## orthorhombic SnPbNa₂S₄ in Pmn2₁, No. 31
r²SCAN+rVV10 results
number of electrons in occupied 6s states per Pb atom: 1.9
normalized first moment of the occupied Pb 6s projected density of states about the VBM: -6.59 eV
number of electrons in occupied 6p states per Pb atom: 1.6
number of electrons in occupied 5s states per Sn atom: 1.2
normalized first moment of the occupied Sn 5s projected density of states about the VBM: -7.91 eV
number of electrons in occupied 5p states per Sn atom: 2.0

## orthorhombic GaCuSeS in I2₁2₁2₁, No. 24, at 600 kelvin
DFT-r2SCAN results
median heat-carrier MFP: 68 nm
median group velocity of heat-carrying phonons: 2.5 km s⁻¹
τ_median of heat-conducting phonons: 25 ps

## monoclinic CuB₂O₄ (copper metaborate) in Pc, No. 7
r²SCAN+U results
magnetic moment: 0.0 μB/atom

## tetragonal Ni₃Co₂ in I4/mmm, No. 139
DFT-HSE06 results
computed energy gap: 0.0 eV

## tetragonal Zn₄Cu₄Ni in I4/mmm, No. 139
DFT-r2SCAN results
unscreened Drude plasma frequency ħω_p: 8.12 eV
lowest principal unscreened plasma frequency: 7.94 eV
lowest plasmon frequency: 12.56 eV
localized surface plasmon resonance quality factor −ε_1/ε_2 at 633 nm: 1.1
percentage of solar radiation absorbed by an opaque slab: 24 %
luminous transmittance of a 10 nm thick film: 35 %

## orthorhombic SnPtSr in Pnma, No. 62
DFT-r2SCAN results
CIE L*: 71
redness (a*): 9
CIE 1976 b* coordinate: 1
CIELAB chroma C*: 9

## monoclinic NpPbBO₆ in C2, No. 5
r²SCAN shifted to the HSE06 gap results
long-wavelength index of refraction: 2.30
ε_inf: 5.28
refractive index n (λ = 589 nm): 2.57
double refraction at long wavelengths: 0.280
double refraction for 589 nm light: 0.484
threshold energy for direct absorption of 1 per micrometer: 2.19 eV

## Ra2PbTeO6 in Fm-3m, (110) surface, 6.2 Å film
HISS results
computed minimum vertical band gap: 4.415 eV